{"compound": "Ba2Y2Te3SeH2", "space_group": "Fmmm", "method": "HSE", "cell volume [Å³]": 1197, "number of formula units Z": 4, "volume per atom [Å³]": 29.93}
{"compound": "La2Os", "space_group": "Pnma", "method": "r²SCAN", "volume of the unit cell [Å³]": 332.2, "number of formula units Z": 4, "volume per atom [Å³]": 27.68}
{"compound": "fcc Fe", "space_group": "Fm-3m", "method": "GGA-PBEsol", "remark": "not the ground state; doubtful", "cell volume [Å³]": 39.43, "number of atoms in the cell": 4, "volume per atom [Å³]": 9.857}
{"compound": "Ba2RuPdZn", "space_group": "Imm2", "method": "MACE-MPA-0 (machine-learned potential)", "cell volume [Å³]": 260.7, "number of atoms in the cell": 10, "volume per atom [Å³]": 26.07}
{"compound": "LiPdAs", "space_group": "F-43m", "method": "r²SCAN", "unit-cell volume (12 atoms) [Å³]": 198.7}
{"compound": "In3Te4", "space_group": "Fd-3m", "method": "GGA-PBEsol", "unit cell volume [Å³]": 1881, "number of atoms in the cell": 56, "volume per atom [Å³]": 33.60}
{"compound": "LuBiO4", "space_group": "P2/c", "method": "GGA-PBEsol", "unit-cell volume [Å³]": 150.2, "number of atoms in the cell": 12, "volume per atom [Å³]": 12.51}
{"compound": "LaHfO", "space_group": "P4/nmm", "method": "r²SCAN", "cell volume V [Å³]": 133.5, "number of atoms in the cell": 6, "volume per atom [Å³]": 22.25}
{"compound": "Hf11Ge5O32", "space_group": "P-4", "method": "HSE", "unit cell volume [Å³]": 513.1, "number of formula units Z": 1, "volume per atom [Å³]": 10.69}
{"compound": "K2SBr3Cl3", "space_group": "Fmm2", "method": "MS0", "unit cell volume [Å³]": 1039, "number of formula units Z": 4}
{"compound": "ordered Cs0.5Rb1.5KTlTe2", "space_group": "Pm", "method": "PBE0-1/3", "conventional cell volume (12 atoms) [Å³]": 572.5}
{"compound": "Rb2Be2O3", "space_group": "Immm", "method": "r2SCAN+rVV10", "conventional cell volume [Å³]": 265.4, "number of atoms in the cell": 14}